## MnCoAl5 (P4/mmm, no. 123)
DFT (r2SCAN) results
heat of formation: -0.3 eV per atom

## Zr5RuRh2 (Pbam)
DFT (r2SCAN) results
width of the photon-energy range with hyperbolic dispersion: 0.00 eV
interband ε_2 averaged over 800–2500 nm: 52

## Mo6AlSi (P4/mmm, no. 123), in the unit cell of Fe6AlSi
PBEsol+SOC results
DOS near E_F (about ±0.2 eV): 0.673 states/eV per atom

## PdTeI2 (P-1, no. 2)
HSE06 + spin-orbit coupling results
Seebeck coefficient along the maximum-conductivity direction at zero doping and T = 300 K: -469 μV K⁻¹
Seebeck coefficient along the maximum-conductivity direction at zero doping and T = 600 K: -257 μV K⁻¹
Seebeck coefficient along the maximum-conductivity direction at zero doping and T = 900 K: -187 μV K⁻¹

## alpha-zinc pyrovanadate, strained +1.5% in shear between [010] and [100]
r²SCAN+D3(BJ) results
average electronic part of the relative permittivity: 4.149
long-wavelength index of refraction (isotropic average): 2.037

## AlSiPS (P3m1)
r²SCAN+rVV10 shifted to the HSE06 gap results
computed absorption threshold measured from the band-gap energy: 1.06 eV
direct absorption onset at α = 10 μm⁻¹: 3.26 eV
589 nm absorption coefficient due to k-conserving transitions: 0.00 per μm
ideal solar cell efficiency for a 0.5 μm thick absorber with direct absorption only: 4.2 %

## MgO–Al2O3–B2O3–SiO2 glass (57.9 mol% MgO, 22.4 mol% Al2O3, 9.2 mol% B2O3, 10.5 mol% SiO2)
r²SCAN+rVV10 results
remark: a learned potential made the glass
Cahill-Pohl minimum thermal conductivity at 300 K: 1.3 W/mK
Cahill minimum lattice thermal conductivity κ_min at high temperature: 1.7 W/mK
longitudinal sound velocity: 7.38 km s⁻¹
transverse elastic wave velocity: 4.02 km s⁻¹

## La2AgSi2(010) (C2/m, no. 12), film thickness 6.6 Å
DFT (r2SCAN) results
remark: doubtful: it includes the strain energy of another functional's geometry
γ_surf: 1.3 J/m²